crystal  symmetry  theory  lattice thermal conductivity at 300 K by Slack's formula [W/(m K)]
Al5Sb3Te3  No. 25  Slack's formula on r2SCAN's elastic constants  3.2